Computed values

crystal, space group, system, method, remark, result, experiment
Sr4Cd4SiGe3, I4mm, on the lattice of Ca4Cd4SiGe3, GGA-PBEsol, without LO-TO splitting, highest-frequency Γ mode without LO–TO splitting 252 cm-1, -
Cu5FeS4, Pm, -, r2SCAN meta-GGA, -, Cu 3d electron count per atom (filled states) 9.7; normalized first moment of the occupied Cu 3d projected density of states about EF -2.76 eV; Fe 3d electron count per atom (filled states) 6.3; normalized first moment of the occupied Fe 3d projected density of states about EF -4.37 eV; S 3p electron count per atom (filled states) 5.0; normalized first moment of the occupied S 3p projected density of states about EF -5.00 eV, -
Ba1 Bi1 Ca2 Na3 Sb2, "Amm2, no. 38", -, r2SCAN+rVV10 shifted to the HSE06 gap, -, static refractive index n(0) 3.02; electronic contribution to the dielectric constant 9.10; real part of the complex refractive index at 589 nm 4.08; birefringence in the long-wavelength limit 0.010; birefringence (λ = 589 nm) 0.398; photon energy hν at the 1 per micron onset of direct absorption 1.73 eV, -
Ge1 Se3 Tl2, "P-1, no. 2", -, r2SCAN meta-GGA, -, r2SCAN band gap without spin-orbit coupling 1.26 eV, band gap 1.7 eV (triclinic)
silver zinc indium sulfide (Ag2ZnIn2S5), "C2, no. 5", elements: metals, HSE06 hybrid DFT, -, energy cost of the most favourable interchange of two atoms of different species 0.19 eV, -
Ag1 Au1 Ba1 Ge1 Sn1, "C2, no. 5", -, PET-OMat-S (machine-learned potential), -, average volume per atom 25.5 Å3/atom, -
scandium molybdenum boride (ScMoB3), "Cmcm, no. 63", -, r2SCAN meta-GGA, -, theoretical band gap 0.00 eV, -
Ge2 Pb1 S1 Te2, "Cm, no. 8", -, GGA-PBEsol, -, average volume per atom 26.1 Å3/atom, -
TaMnNi6, P4/mmm, -, r2SCAN meta-GGA, "metallic, and in good metals electrons carry most of the heat", Pugh ratio (K/G) 2.08; vl 5.73 km s⁻¹; S-wave velocity VS 3.10 km s⁻¹; mean acoustic wave velocity 3.46 km s⁻¹; θ_Debye 455 K; minimal lattice thermal conductivity (k_min) 1.3 W/mK, -
scandium gallium carbide (Sc3GaC), "Pm-3m, no. 221", "(111) face, top layer Sc3Ga, then C", r2SCAN meta-GGA, -, work function 3.78 eV, -
manganese scandium oxide (Mn2ScO6), "P-31m, no. 162", -, r2SCAN meta-GGA, -, modulus of elasticity in shear 79 GPa; tensile modulus 208 GPa, -
C15H16INO3, "P2_1, no. 4", -, r2SCAN+rVV10 shifted to the HSE06 gap, -, refractive index at 589 nm in a direction 11° from the a axis 1.68; refractive index along the b axis at 589 nm 1.78; n at 589 nm along the indicatrix axis 20° from the crystallographic c axis 1.79, -
intermetallic Sc2Co2Sn, "C2/c, no. 15", -, r2SCAN meta-GGA, -, shortest Co–Co distance 2.17 angstrom; minimum cobalt–tin bond distance d_min 2.59 angstrom; minimum scandium–cobalt bond distance d_min 2.76 angstrom, -
PdRhSe3, R-3, -, r2SCAN meta-GGA, -, formation enthalpy -0.39 eV atom⁻¹, -
Ge1 Sb2 Se4, "R3m, no. 160", -, HSE06 with spin–orbit coupling, -, intrinsic carrier concentration at 300 K 8.2e+17 per cm³; intrinsic carrier concentration at 600 K 6.3e+18 per cm³; intrinsic carrier concentration at 900 K 2e+19 per cm³, -
intermetallic LiWPt6, "P4/mmm, no. 123", -, r2SCAN meta-GGA, -, Im ε_inter at ħω = 3 eV 24; Im ε_inter at ħω = 5 eV 6.9, -
Ge1 Na2 O5 Ti1, "P4/nmm, no. 129", -, r2SCAN with spin–orbit coupling, -, magnitude of the valence-band spin splitting 0.00 meV; valence-band linear Rashba/Dresselhaus spin-splitting coefficient 0.00 eV Å; conduction-electron spin splitting 0.00 meV; spin-splitting strength α in the conduction band 0.00 eV Å, -
platinum gallium antimonide (Pt8Ga2Sb), "C2/m, no. 12", -, r2SCAN meta-GGA, -, absolute value of the nuclear quadrupole coupling constant of antimony 275 MHz; frequency of the uppermost Sb NQR line 74.7 MHz, -
F8 Ge1 Zn3, "Cm, no. 8", -, r2SCAN meta-GGA, -, formation enthalpy -2.40 eV atom⁻¹, -
Zr2Ni12Si7, P-3, "-3.6% biaxial strain in the (11-20) plane, other dimensions held", HSE06 hybrid DFT, -, D(E) averaged from about 0.4 eV below to about 0.4 eV above EF 0.313 states/eV per atom; E_strained − E_unstrained 46.95 meV atom⁻¹; mean biaxial stress (tension positive) -18.94 GPa, -
B1 N1 Zr4, "Imma, no. 74", -, r2SCAN meta-GGA, -, phonon cutoff energy 80 meV, -
intermetallic La2In3Al2, "C2/m, no. 12", -, r2SCAN meta-GGA, -, electronic density of states at the Fermi level N(EF) 0.38 per eV per atom, -
calcium magnesium molybdenum nitride (CaMg2MoN4), "Pmn2_1, no. 31", -, r2SCAN meta-GGA, without LO-TO splitting, highest-frequency Γ mode without LO–TO splitting 891 cm-1, -
Cs4 O5 Sb2, "Cm, no. 8", positive charge carriers (holes), r2SCAN with spin–orbit coupling, -, "S (600 K, doping 1e+18 cm⁻³) 730 uV/K; S (600 K, doping 1e+19 cm⁻³) 531 uV/K; S (600 K, doping 1e+20 cm⁻³) 333 uV/K; S (600 K, doping 1e+21 cm⁻³) 134 uV/K", -